ZrSnCl6 (P-31c) | r2SCAN | volumetric mass density: 2.80 g/cm³ | ΔE vs. competing phases: -4 meV/atom | crystal binding energy relative to isolated atoms: 3.84 eV/atom
Y2ZrC2Cl2 (R-3m, rhombohedral) | PBE | volumetric mass density: 4.23 g/cm³ | ΔE vs. competing phases: 77 meV/atom | crystal binding energy relative to isolated atoms: 6.03 eV/atom | electronic DOS g(E_F): 0.14 per eV per atom
Zn2NCl (Pna21) | rev-vdW-DF2 | volumetric mass density: 4.38 g/cm³ | ΔE vs. competing phases: -96 meV/atom
T-yttrium orthotantalate | r2SCAN | volumetric mass density: 7.48 g/cm³ | ΔE vs. competing phases: 18 meV/atom | crystal binding energy relative to isolated atoms: 7.42 eV/atom; vs expt.: YTaO4 (phase not stated): density 7.5 g/cm³ (Nb-activated phosphor)
benitoite (BaTiSi3O9) | r2SCAN | volumetric mass density: 3.66 g/cm³ | ΔE vs. competing phases: -21 meV/atom | crystal binding energy relative to isolated atoms: 6.51 eV/atom; vs expt.: density 3.65 g/cm³ (benitoite, 298 K)
wurtzite mercury(II) telluride | r2SCAN+rVV10 | volumetric mass density: 7.84 g/cm³ | ΔE vs. competing phases: 8 meV/atom | crystal binding energy relative to isolated atoms: 1.78 eV/atom | electronic DOS g(E_F): 0.00 per eV per atom; vs expt.: HgTe (F-43m): density 8.079 g/cm³ (single crystal, 290 K), cohesive energy 1.64 eV per atom
La2O2Br (Cmcm) | r2SCAN+rVV10 | volumetric mass density: 5.52 g/cm³ | ΔE vs. competing phases: 31 meV/atom | crystal binding energy relative to isolated atoms: 6.35 eV/atom | electronic DOS g(E_F): 0.16 per eV per atom
LiTaSiO5 (C2/c) | r2SCAN | volumetric mass density: 5.14 g/cm³ | crystal binding energy relative to isolated atoms: 6.53 eV/atom
ScMnCo (Imma, orthorhombic) | r2SCAN | volumetric mass density: 5.85 g/cm³ | crystal binding energy relative to isolated atoms: 4.23 eV/atom | electronic DOS g(E_F): 0.56 per eV per atom
EuTl3 (Pm-3m, cubic) | PBE | volumetric mass density: 10.76 g/cm³ | ΔE vs. competing phases: -35 meV/atom | crystal binding energy relative to isolated atoms: 2.27 eV/atom | electronic DOS g(E_F): 0.85 per eV per atom
Rb2OsO4 (P6_3/mcm, hexagonal) | r2SCAN | volumetric mass density: 5.65 g/cm³ | ΔE vs. competing phases: -46 meV/atom | crystal binding energy relative to isolated atoms: 4.55 eV/atom
Re4CoOs2Ir (Amm2, orthorhombic) | r2SCAN | volumetric mass density: 20.61 g/cm³ | crystal binding energy relative to isolated atoms: 7.39 eV/atom | electronic DOS g(E_F): 0.363 per eV per atom
BNT (R3, rhombohedral) | r2SCAN | volumetric mass density: 5.99 g/cm³ | ΔE vs. competing phases: 12 meV/atom | crystal binding energy relative to isolated atoms: 5.62 eV/atom; vs expt.: Na0.5Bi0.5TiO3 (alloy, rhombohedral perovskite, R3c): density 6.01 g/cm³ (ceramic, X-ray density, powder XRD Rietveld)
thorium nitride bromide (P4/nmm, tetragonal) | r2SCAN+D4 | volumetric mass density: 8.41 g/cm³ | ΔE vs. competing phases: -335 meV/atom
TbCoH3 (Pm-3m, cubic) | PBE | volumetric mass density: 8.45 g/cm³ | ΔE vs. competing phases: 49 meV/atom | electronic DOS g(E_F): 0.42 per eV per atom
LaRu3Zn2 (P6/mmm, hexagonal) | r2SCAN | volumetric mass density: 9.11 g/cm³ | crystal binding energy relative to isolated atoms: 4.43 eV/atom | electronic DOS g(E_F): 0.57 per eV per atom
RbLuCdF6 (P-6, hexagonal) | r2SCAN | volumetric mass density: 6.74 g/cm³ | ΔE vs. competing phases: 73 meV/atom | crystal binding energy relative to isolated atoms: 4.67 eV/atom
LiCaAg2P2 (P-3m1) | r2SCAN | volumetric mass density: 4.97 g/cm³ | crystal binding energy relative to isolated atoms: 3.26 eV/atom | electronic DOS g(E_F): 0.455 per eV per atom
Cs2AgInP2 (Ibam) | r2SCAN+rVV10 | volumetric mass density: 4.95 g/cm³ | ΔE vs. competing phases: 23 meV/atom | crystal binding energy relative to isolated atoms: 2.87 eV/atom
Li2ZnF4 (C2/m, monoclinic) | r2SCAN | volumetric mass density: 3.24 g/cm³ | ΔE vs. competing phases: 28 meV/atom | crystal binding energy relative to isolated atoms: 4.04 eV/atom
TiO (Pm-3m) | r2SCAN+U | volumetric mass density: 4.67 g/cm³ | electronic DOS g(E_F): 0.355 per eV per atom; vs expt.: TiO (phase not stated): density 4.88 g/cm³
Cs2FeO3 (Cmcm, orthorhombic) | r2SCAN+U | volumetric mass density: 5.29 g/cm³ | ΔE vs. competing phases: 52 meV/atom
NaCrSi2O6 (C2/c, monoclinic) | r2SCAN+U | volumetric mass density: 3.59 g/cm³; vs expt.: density 3.605 g/cm³ (ureyite (diopside type), 298 K, X-ray diffraction)
Fe17Al12Si11 (P4/mmm, tetragonal) | r2SCAN | volumetric mass density: 5.90 g/cm³ | ΔE vs. competing phases: 56 meV/atom | crystal binding energy relative to isolated atoms: 4.57 eV/atom | electronic DOS g(E_F): 0.12 per eV per atom
W2O3Br4 (C2/m) | r2SCAN | volumetric mass density: 5.65 g/cm³ | ΔE vs. competing phases: 12 meV/atom | crystal binding energy relative to isolated atoms: 4.69 eV/atom | electronic DOS g(E_F): 0.24 per eV per atom
trifluorophosphine oxide (R3m, rhombohedral) | r2SCAN+D4 | volumetric mass density: 2.20 g/cm³ | ΔE vs. competing phases: 26 meV/atom; vs expt.: POF3 (phase not stated): density 1.7 g/cm³ (at the melting point)
CsNaSnAs2 (I-4m2, tetragonal) | r2SCAN+rVV10 | volumetric mass density: 4.71 g/cm³ | ΔE vs. competing phases: 74 meV/atom | crystal binding energy relative to isolated atoms: 2.75 eV/atom
LaCuCd (P-62m, hexagonal) | PBEsol | volumetric mass density: 7.80 g/cm³ | electronic DOS g(E_F): 0.91 per eV per atom
KLiWCl6 (Pmmm, orthorhombic) | r2SCAN+rVV10 | volumetric mass density: 3.07 g/cm³ | ΔE vs. competing phases: 167 meV/atom | crystal binding energy relative to isolated atoms: 3.55 eV/atom
ordered In1.5Al0.5Te3 (Pm, monoclinic) | r2SCAN | volumetric mass density: 4.39 g/cm³ | ΔE vs. competing phases: 12 meV/atom | crystal binding energy relative to isolated atoms: 2.91 eV/atom
SrZnAl2Si (I4mm) | r2SCAN | volumetric mass density: 3.90 g/cm³ | ΔE vs. competing phases: -3 meV/atom | crystal binding energy relative to isolated atoms: 3.37 eV/atom | electronic DOS g(E_F): 0.27 per eV per atom
ThIrSn (P-62m) | r2SCAN | volumetric mass density: 13.24 g/cm³ | crystal binding energy relative to isolated atoms: 6.41 eV/atom | electronic DOS g(E_F): 0.22 per eV per atom